Compound, Space group, Functional, Remark, Result
monoclinic Cu2Ag5Zn4, C2/m, r²SCAN, -, imaginary part of the interband dielectric function at 0.5 eV 85; imaginary part of the interband dielectric function at 0.75 eV 41; imaginary part of the interband dielectric function at 1 eV 25; imaginary part of the interband dielectric function at 1.25 eV 18; imaginary part of the interband dielectric function at 1.5 eV 14; imaginary part of the interband dielectric function at 2 eV 7.5
K2Hg2Bi, Immm, r2SCAN+rVV10, -, 400–700 nm absorption cross section per volume of a sphere in water in the small-particle limit 18 μm²/μm³; 700–1350 nm absorption cross section per volume of a sphere in water in the small-particle limit 7.8 μm²/μm³
monoclinic C15H14BrN3O4, P2_1, HSE06, -, calculated direct band gap 3.36 eV; calculated E_gap with SO coupling 3.23 eV; calculated minimum direct band gap with spin-orbit coupling 3.24 eV
tetragonal ordered Mg0.5Hg0.5Se, I-42d, r2SCAN+rVV10, -, calculated bandgap energy 1.2 eV
orthorhombic NdPS, Pnma, HSE06, 4f levels left out, calculated bandgap energy 0.8 eV
hexagonal close-packed Al, -, optB88-vdW, -, density of states within about 0.4 eV of the Fermi energy 0.420 states/eV per atom
monoclinic ordered Ga0.75Al0.25Te0.25Se0.75, Cm, TASK, -, calculated TASK lowest direct band gap minus fundamental band gap 0.00 eV
amorphous AlPO4 on 4H-SiC, -, dielectric-dependent PBE0, a learned potential made the glass, calculated gate dielectric bandgap 9.06 eV